First-principles data

* Y₆WO₁₂ (R3̄, #148), (112̄0) biaxial strain, ε = -1.5%: DFT (PBEsol) static dielectric constant κ 21.9
* Zn₂In₂S₅ (P6₃mc, #186): r2SCAN and r2SCAN+rVV10 static dielectric constant κ 12.4
* BaSm₂Se₄ (Pnma, #62): r2SCAN and r2SCAN+rVV10 static dielectric constant κ 15.6
* Ba2BiTaO6 (R-3), at 15 GPa: DFT (r2SCAN) static dielectric constant κ 40.4
* NaSbSe₂ (R3̄m, #166): DFT (r2SCAN) static dielectric constant κ 120.4
* Sr₇Sn(BO₃)₆ (R3̄, #148): DFT (r2SCAN) static dielectric constant κ 11.2
* PbFeO(BO₃) (Pnma, #62): r2SCAN+U and HSE06 static dielectric constant κ 14.2
* Cu2BeSiSe4 (I-42m): DFT (r2SCAN) static dielectric constant κ 9.8
* CaAs₂N₄ (Cc, #9): DFT (r2SCAN) static dielectric constant κ 10.3
* LaPtSbO6 (P312), +1.6% biaxial strain in the (0001) plane: DFT (r2SCAN) static dielectric constant κ 13.6
* Cs₂PdH₆ (Fm3̄m, #225): DFT (LDA) static dielectric constant κ 5.7
* Bi₂ScAlO₆ (R3, #146), (0001) biaxial strain, ε = -0.75%: r2SCAN+D3(BJ) static dielectric constant κ 45.1
* YAgBi2S5 (Cmc21): r2SCAN and r2SCAN+rVV10 static dielectric constant κ 34.3
* K2HgO2 (I4/mmm): DFT (r2SCAN) static dielectric constant κ 6.0
* CaBiO3 (R3), at 15 GPa: r2SCAN+D3(BJ)-ATM static dielectric constant κ 15.3
* CaSc₂ZrO₆ (R3, #146), at p = 7.5 GPa: r2SCAN+D3(BJ) static dielectric constant κ 15.4
* MnSnGeO₆ (P4₂nm, #102): r2SCAN+U and HSE06 static dielectric constant κ 15.6
* Sc₃GaO₆ (R3̄, #148): DFT (r2SCAN) static dielectric constant κ 13.9
* Mg₄SiGeO₈ (F4̄3m, #216): DFT (r2SCAN) static dielectric constant κ 7.9
* α-Li₃BO₃: HSE06+D3 static dielectric constant κ 6.4; vs lab value: static permittivity = 5 (ceramic, approximate value, microwave frequency)
* AgInSnSe₄ (I4̄, #82): r2SCAN and r2SCAN+rVV10 static dielectric constant κ 10.9
* AgAlSnTe₄ (I4̄, #82): r2SCAN and r2SCAN+rVV10 static dielectric constant κ 11.9
* RbCdClBr₂ (P2₁/m, #11): DFT (PBEsol) static dielectric constant κ 8.4
* KHC₃O₂ (P2₁/c, #14): DFT (r2SCAN) static dielectric constant κ 5.0